DFT results

Task: estimate the r2SCAN+rVV10 result for ordered Mg0.8Zn0.2Se [R3m].
Answer: gap slope with pressure 71.0 meV/GPa, calculated gap slope with log volume -3.80 eV, calculated least direct gap slope with log volume -3.80 eV and hydrostatic bulk modulus 53.5 GPa

Q: What does OFR2 give for V4AgAlC2 [P-6m2] (remark: doubtful: it includes the strain energy of another functional's geometry)?
A: The energy of formation is -0.45 eV per atom.

Task: estimate the r2SCAN meta-GGA result for KBS4O12Cl4 [Cc].
Answer: electrons per atom (filled shells, K 3p) 6.0, band centre from the valence band top (filled shells, K 3p) -10.22 eV, electrons per atom (filled shells, B 2p) 1.1, band centre from the valence band top (filled shells, B 2p) -7.66 eV, electrons per atom (filled shells, S 3p) 1.4 and band centre from the valence band top (filled shells, S 3p) -5.95 eV

Q: What does GGA-PBEsol give for HfPdSb [P-62m]?
A: The volume is 19.0 Å³ per atom.

Q: What does r2SCAN+rVV10 give for V3Sb (110) [Pm-3n] on top of Ni3Ge (110) [Pm-3m], fit 2?
A: The work of separation is 5.51 J/m², the shortest distance across is 2.15 Å and the contact potential is -0.525 eV.

Task: estimate the r2SCAN meta-GGA result for Y2GaGe [Amm2].
Answer: log moment slope with log volume -0.46 and hydrostatic bulk modulus 79.7 GPa

Q: What does r2SCAN+rVV10 give for Pd3V2S8 [P-3m1] (temp. 300 K)?
A: The cubic forces at classical thermal displacements percent of harmonic is 18, the four phonon percent of heat carrying phonons scattering is 10 and the tunnelling percent of conductivity is 3.

Task: estimate the r2SCAN meta-GGA result for Sc6FeBi2 [P-62m].
Answer: log moment slope with log volume 1.59 and hydrostatic bulk modulus 68.6 GPa